Simulation summary

Sn4SrTe5 (space group No. 71) / r2SCAN+rVV10 / hole mass along the b-axis 0.067 m₀ / hole effective mass along [100] 0.097 m₀ / hole effective mass along c 0.22 m₀